First-principles data

r2SCAN gives SrMgO2 (space group P3121) a unit cell volume of 183.6 Å³, a number of formula units Z of 3 and a volume per atom of 15.30 Å³.
EAM (force field) predicts that L11 PtPd (space group R-3m) has a unit cell volume (hexagonal axes) of 88.36 Å³ and a number of formula units Z of 3.
PBE gives Mn4NiPt3 (space group P4/mmm) a unit cell volume of 111.5 Å³ and a number of formula units Z of 1.
r²SCAN+rVV10 gives LaCuTeS (space group P21/c) a unit cell volume of 373.6 Å³, a number of atoms in the cell of 16 and a volume per atom of 23.35 Å³.
PET-MAD-S 1.6 (machine-learned potential) predicts that AlIn5P2As3Sb (space group Cm) has a unit cell volume of 657.5 Å³ and a number of atoms in the cell of 24.
r2SCAN gives VCr3B2 (space group Fmm2) a unit cell volume (24 atoms) of 228.6 Å³ and a volume per atom of 9.524 Å³.
PET-OMAD-S (machine-learned potential) gives fluorite-type SrCl2 (space group Fm-3m) a unit cell volume of 329.6 Å³, a number of formula units Z of 4 and a volume per atom of 27.47 Å³.
LAK gives ZnAl6SiP8 (space group Imm2) a unit cell volume of 655.4 Å³ and a number of atoms in the cell of 32.
PBE+D3(BJ) gives NbS2 (niobium disulfide) (space group R-3m) a unit cell volume (hexagonal axes) of 170.0 Å³ and a number of atoms in the cell of 9.
r2SCAN predicts that Rb2PdC2 (space group P-3m1) has a unit cell volume (5 atoms) of 132.5 Å³ and a volume per atom of 26.51 Å³.
PET-OMAD-S (machine-learned potential) predicts that Pb4SSe3 (space group I4/mmm) has a unit cell volume of 888.9 Å³ and a number of formula units Z of 4.
r2SCAN gives Ag8Cu8Hg8Ge7VS32 (space group I-4) a unit cell volume (Z = 2) of 2738 Å³ and a volume per atom of 21.39 Å³.
r2SCAN predicts that Hf2Cu2Ga3 (space group Cmcm) has a unit cell volume of 446.6 Å³ and a number of formula units Z of 4.
r2SCAN gives La2NiPt3Si4 (space group P-4m2) a unit cell volume (10 atoms) of 178.6 Å³.
PET-OMAD-S (machine-learned potential) predicts that CaPb3Se4 (space group Pm-3m) has a unit cell volume (8 atoms) of 222.4 Å³ and a volume per atom of 27.80 Å³.
r2SCAN predicts that Fe5Ir7 (space group I-4m2) has a unit cell volume (24 atoms) of 322.3 Å³.
HSE06 predicts that Ba2Fe2OSe2Cl2 (space group I4/mmm) has a unit cell volume (18 atoms) of 405.6 Å³ and a volume per atom of 22.53 Å³.
PET-OMat-S+D3(BJ) (machine-learned potential) gives Mg3PbSe4 (space group P-43m) a unit cell volume (8 atoms) of 231.9 Å³.
PET-OMAD-S (machine-learned potential) predicts that NbSi (space group Cmcm) has a unit cell volume of 121.2 Å³ and a number of formula units Z of 4.
r²SCAN+U predicts that K3MnO3 (space group P21/c) has a unit cell volume (Z = 4) of 506.0 Å³.
SCAN gives zincblende indium antimonide (space group F-43m) a unit cell volume of 278.2 Å³ and a number of atoms in the cell of 8.
SevenNet-l3i5 (machine-learned potential) predicts that HfTiSi2 (space group P21/m) has a unit cell volume of 129.6 Å³, a number of atoms in the cell of 8 and a volume per atom of 16.21 Å³.
HSE06 gives In2Ge2S7 (space group C2/m) (remark: doubtful: it relaxed to a cell whose proportions differ from the given one's by over 8%) a unit cell volume of 540.9 Å³, a number of formula units Z of 2 and a volume per atom of 24.59 Å³.
r2SCAN predicts that Be2SeS (space group P-4m2) has a unit cell volume of 63.08 Å³, a number of formula units Z of 1 and a volume per atom of 15.77 Å³.
BEEF-vdW gives Sc3Si2 (space group P4/mbm) a unit cell volume (10 atoms) of 192.2 Å³.
PET-OMat-S (machine-learned potential) predicts that CuFeBi (space group P4/nmm) has a unit cell volume of 106.9 Å³ and a number of atoms in the cell of 6.
r²SCAN+rVV10 predicts that Cs2TlCuF6 (space group Fm-3m) has a unit cell volume (40 atoms) of 713.6 Å³ and a volume per atom of 17.84 Å³.
PBEsol predicts that MgCdZnS3 (space group Cm) has a unit cell volume of 264.4 Å³ and a number of formula units Z of 2.
PBE predicts that V3Cu3Sn2 (space group P-6m2) has a unit cell volume of 122.6 Å³ and a number of atoms in the cell of 8.
HSE06 gives wurtzite-stannite Cu2ZnGeS4 (space group Pmn21) a unit cell volume (16 atoms) of 302.9 Å³ and a volume per atom of 18.93 Å³.
r2SCAN gives Hf6CN5 (space group Cmmm) a unit cell volume of 281.7 Å³ and a number of atoms in the cell of 24.
r2SCAN predicts that PtPb (space group P63/mmc) has a unit cell volume (4 atoms) of 89.40 Å³ and a volume per atom of 22.35 Å³.